DFT results

Task: estimate the r2SCAN+rVV10 result for C7H6N4Zn [C2/c].
Answer: unit cell volume 841.0 Å³, number of formula units Z 4 and volume per atom 11.68 Å³

Q: What does PBE+SOC give for zinc-blende GaAs [F-43m]?
A: The unit cell volume is 194.2 Å³ and the number of formula units Z is 4.

Task: estimate the PET-OMat-S (machine-learned potential) result for Ag12PtNi [P-1].
Answer: unit cell volume 238.9 Å³, number of atoms in the cell 14 and volume per atom 17.07 Å³

Q: What does r2SCAN+D3(BJ) give for BiCuSeCl2 [Cmcm]?
A: The unit cell volume is 452.7 Å³ and the number of atoms in the cell is 20.

Task: estimate the GGA-PBEsol result for Cu2GeTe3 (copper germanium telluride) [Imm2].
Answer: unit cell volume (Z = 2) 314.9 Å³

Task: estimate the GGA-PBEsol result for Th2CN4 [Cmce].
Answer: unit cell volume (28 atoms) 397.6 Å³ and volume per atom 14.20 Å³

Task: estimate the GGA-PBEsol result for Cu4NiS5 [I-4].
Answer: unit cell volume 334.1 Å³, number of atoms in the cell 20 and volume per atom 16.70 Å³

Q: What does LDA give for MoAl [P4/mmm]?
A: The unit cell volume is 29.34 Å³ and the number of formula units Z is 1.

Q: What does SOGGA give for Ag2LiSbSe4 [I-4]?
A: The unit cell volume (Z = 2) is 408.5 Å³ and the volume per atom is 25.53 Å³.

Task: estimate the GGA-PBEsol result for BaAsF [C2/m].
Answer: unit cell volume (Z = 4) 285.8 Å³ and volume per atom 23.82 Å³

Q: What does r²SCAN give for OsTlO3 [R-3]?
A: The unit cell volume (hexagonal axes, 30 atoms) is 506.8 Å³ and the volume per atom is 16.89 Å³.

Q: What does GGA-PBEsol give for BiHf3 [P63/mmc]?
A: The unit cell volume is 173.8 Å³, the number of atoms in the cell is 8 and the volume per atom is 21.72 Å³.

Q: What does r2SCAN+rVV10 give for La2BaSe4 [I-42d]?
A: The unit cell volume is 792.7 Å³ and the number of formula units Z is 4.

Q: What does MACE-MPA-0 (machine-learned potential) give for W5V3 [Im-3m]?
A: The unit cell volume is 242.4 Å³ and the number of formula units Z is 2.

Q: What does PET-OMat-S (machine-learned potential) give for Cu2SrO3 [Cmmm]?
A: The unit cell volume is 163.9 Å³, the number of atoms in the cell is 12 and the volume per atom is 13.66 Å³.

Task: estimate the r²SCAN result for Sn4PdIrCa2 [Amm2].
Answer: unit cell volume (16 atoms) 363.0 Å³ and volume per atom 22.69 Å³

Task: estimate the r²SCAN result for Zn4PtMg3Ba2 [Pmm2].
Answer: unit cell volume (10 atoms) 239.4 Å³ and volume per atom 23.94 Å³

Task: estimate the HSE result for chalcopyrite lithium selenoindate.
Answer: unit cell volume 421.0 Å³ and number of formula units Z 4

Q: What does SevenNet-0 (machine-learned potential) give for SnSiO4 [I41md]?
A: The unit cell volume is 246.9 Å³ and the number of formula units Z is 4.

Q: What does HSE12s give for CuPt2Mo [P4/mmm]?
A: The unit cell volume is 56.73 Å³ and the number of atoms in the cell is 4.

Task: estimate the GGA-PBEsol result for CaN4 [I41/amd].
Answer: unit cell volume (Z = 4) 314.8 Å³

Task: estimate the r²SCAN result for Cu2TlI3 [Cmcm].
Answer: unit cell volume (24 atoms) 784.6 Å³ and volume per atom 32.69 Å³

Q: What does PET-OMat-S (machine-learned potential) give for Pt2Ta [Cmcm] (remark: doubtful)?
A: The unit cell volume is 197.3 Å³, the number of formula units Z is 4 and the volume per atom is 16.44 Å³.

Q: What does HSE give for Li2MgSiSe4 [I-42m]?
A: The unit cell volume is 373.6 Å³ and the number of formula units Z is 2.

Task: estimate the r²SCAN result for Rh2BaP4 [I4/mmm].
Answer: unit cell volume 265.0 Å³ and number of formula units Z 2

Q: What does GGA-PBEsol give for CuSiAsS [R3m]?
A: The unit cell volume (hexagonal axes) is 224.4 Å³ and the number of atoms in the cell is 12.

Task: estimate the PBE+D3(BJ) result for As (arsenic) [Cmce].
Answer: unit cell volume (8 atoms) 173.9 Å³

Task: estimate the GGA-PBEsol result for V3SnO8 [P2].
Answer: unit cell volume (12 atoms) 122.3 Å³

Task: estimate the r²SCAN result for Co3Er4B16 [Pmm2].
Answer: unit cell volume 222.0 Å³ and number of atoms in the cell 23

Q: What does r²SCAN give for SrBaO2 [R-3m]?
A: The unit cell volume (hexagonal axes) is 229.9 Å³, the number of atoms in the cell is 12 and the volume per atom is 19.16 Å³.

Q: What does r²SCAN give for BiReO7Te [Pmn21]?
A: The unit cell volume (20 atoms) is 353.8 Å³ and the volume per atom is 17.69 Å³.

Q: What does GGA-PBE give for CuOs2Ta5 [I4/mmm]?
A: The unit cell volume (Z = 2) is 263.2 Å³ and the volume per atom is 16.45 Å³.